## C5H8LiNO4 in P1
r2SCAN+rVV10 results
average electron effective mass: 6.40 mₑ

## NdYBr₃ in C2/m
r2SCAN+rVV10 results
average electron effective mass: 1.80 mₑ

## ZnTiSn(PO₄)₃ in R3c
r2SCAN+U results
average electron effective mass: 0.47 mₑ

## C₁₂H₁₄AgN₃O₃S in Pc
r2SCAN+rVV10 results
average electron effective mass: 4.20 mₑ

## MnSn₂SbO₈ in Cmmm
r2SCAN+U results
average electron effective mass: 1.70 mₑ

## Rb₂MgBr₃Cl in Immm
r2SCAN+rVV10 results
average electron effective mass: 0.37 mₑ

## FrTi2Cl7 in P21/m
r2SCAN+U+rVV10 results
average electron effective mass: 24.00 mₑ

## Na₂Ni(C₅O₅)₂·6H₂O in P1̄
r2SCAN+U+rVV10 results
average electron effective mass: 30.00 mₑ

## Sc2InAl2N5 in R-3m
TASK results
average electron effective mass: 0.49 mₑ

## FrAg3S2 in P-3m1
r2SCAN+rVV10 results
average electron effective mass: 0.55 mₑ

## Bi₂Cl₂I₃Br in P1
r2SCAN+D3(BJ) results
average electron effective mass: 0.64 mₑ

## MoW₃S₇Te in P3m1
DFT (r2SCAN) results
average electron effective mass: 0.43 mₑ